Computed values

RPA, on RPBE's structures run on tetragonal ZnNb4Si(100) slab (space group P4/mcc, tetragonal) finished: CO adsorption energy (RPA) = -2.88 eV
RPA, on RPBE's structures run on LaMgRu (space group C2/m), (100) surface, sites: 2 finished: CO adsorption energy (RPA) = -1.41 eV